Simulation summary

TiNbN2 (Pmm2)
functional: GGA-PBEsol
unit cell volume: 40.37 Å³
number of formula units Z: 1

rhombohedral In8As7Sb (R3, rhombohedral)
functional: r²SCAN
unit cell volume (hexagonal axes): 1287 Å³
number of formula units Z: 3

hexagonal Na6PBi (P-6m2, hexagonal)
functional: WC
unit cell volume: 218.6 Å³
number of formula units Z: 1

trigonal NbVSi (P3m1, trigonal)
functional: SCAN
unit cell volume (3 atoms): 47.54 Å³

Sr3SiO5 (P4/ncc)
functional: r²SCAN
unit cell volume: 521.6 Å³
number of atoms in the cell: 36
volume per atom: 14.49 Å³

orthorhombic Ni6AgAl2 (Fmmm, orthorhombic)
functional: PET-OMat-S (machine-learned potential)
unit cell volume: 433.1 Å³
number of formula units Z: 4
volume per atom: 12.03 Å³

trigonal PbCdTe2 (P3m1, trigonal)
functional: GGA-PBEsol
unit cell volume: 157.9 Å³
number of atoms in the cell: 4

BaAuSn3 (I4mm)
functional: GGA-PBEsol
unit cell volume (Z = 2): 277.5 Å³
volume per atom: 27.75 Å³

hexagonal Ca2AgCuP2 (P-6m2, hexagonal)
functional: LDA
unit cell volume (6 atoms): 111.3 Å³

orthorhombic PbSn2SSe2 (Fmmm, orthorhombic)
functional: MACE-MPA-0 (machine-learned potential)
unit cell volume: 662.9 Å³
number of formula units Z: 4

trigonal Sc2Al3BN6 (P3m1, trigonal)
functional: GGA-PBE
unit cell volume (12 atoms): 134.8 Å³

Sn3PO4F3 (R3)
functional: vdW-DF2
unit cell volume (hexagonal axes): 618.8 Å³
number of formula units Z: 3

tetragonal CsF2 (I4/mmm, tetragonal)
functional: r²SCAN
unit cell volume (Z = 2): 138.1 Å³

monoclinic MgCd2TeSe2 (C2/m, monoclinic)
functional: GGA-PBEsol
unit cell volume (12 atoms): 279.8 Å³

orthorhombic Cs2SiCl3F3 (Fmm2, orthorhombic)
functional: LDA
unit cell volume: 840.8 Å³
number of atoms in the cell: 36
volume per atom: 23.36 Å³

rhombohedral Ca2CdZnSe4 (R3m, rhombohedral)
functional: HSE
unit cell volume (hexagonal axes): 734.6 Å³
number of formula units Z: 3
volume per atom: 30.61 Å³

rhombohedral magnesium metasilicate (R32, rhombohedral)
functional: r2SCAN+D3(BJ)-ATM
unit cell volume (hexagonal axes): 257.5 Å³
number of formula units Z: 6
volume per atom: 8.583 Å³

B2 HfCo
functional: r²SCAN
unit cell volume (2 atoms): 31.82 Å³

trigonal CsVMo2O8 (P-3m1, trigonal)
functional: r2SCAN+U
unit cell volume (Z = 1): 227.5 Å³

tetragonal AgCuI2 (I-42d, tetragonal)
functional: r²SCAN
unit cell volume: 497.9 Å³
number of formula units Z: 4

trigonal TaReS2Se2 (P3m1, trigonal)
functional: rev-vdW-DF2
unit cell volume: 118.3 Å³
number of atoms in the cell: 6

rhombohedral YAuO2 (R-3m, rhombohedral)
functional: r2SCANh
unit cell volume (hexagonal axes): 196.9 Å³
number of formula units Z: 3

trigonal LaYCu2O4 (P-3m1, trigonal)
functional: AM05
unit cell volume: 133.4 Å³
number of formula units Z: 1
volume per atom: 16.68 Å³

GaAlN2 (P3m1)
functional: r²SCAN
unit cell volume: 43.66 Å³
number of atoms in the cell: 4

tetragonal Sr2RuZrO6 (I4/m, tetragonal)
functional: MACE-MPA-0 (machine-learned potential)
unit cell volume: 269.6 Å³
number of atoms in the cell: 20

hexagonal diindium sulfide (P63/mmc, hexagonal)
functional: LDA
unit cell volume: 145.2 Å³
number of formula units Z: 2

rhombohedral calcium titanium trioxide (R3c, rhombohedral)
functional: GGA-PBEsol
unit cell volume (hexagonal axes): 336.3 Å³
number of formula units Z: 6
volume per atom: 11.21 Å³

monoclinic zirconium(IV) silicate (P21, monoclinic)
functional: GGA-PBE
unit cell volume: 211.1 Å³
number of atoms in the cell: 12

zinc blende Si0.5Ge0.5
functional: LDA
unit cell volume: 167.5 Å³
number of atoms in the cell: 8

orthorhombic Au2Cu2SnBi (Cmcm, orthorhombic)
functional: r²SCAN
unit cell volume (24 atoms): 460.4 Å³

cubic Cs3Fe3Ru4O16 (P-43m, cubic)
functional: r2SCAN+U
unit cell volume (26 atoms): 517.1 Å³
volume per atom: 19.89 Å³

tetragonal Fe2AlGaGe2 (P4mm, tetragonal)
functional: HISS
unit cell volume: 82.75 Å³
number of formula units Z: 1